DFT results

Formula, Symmetry, Functional, Unit cell volume [Å³], Number of formula units Z
YAu2InAl, "P4/nmm, no. 129", PBEsol, 207.7, 2